Q: What does DFT-LDA give for fluorite-type AuIn2?
A: The unit-cell volume is 272.0 Å³, the number of formula units Z is 4 and the volume per atom is 22.67 Å³.

Task: estimate the DFT (PBE) result for monoclinic CoPdSi2 (P21).
Answer: unit cell volume (Z = 2) 100.6 Å³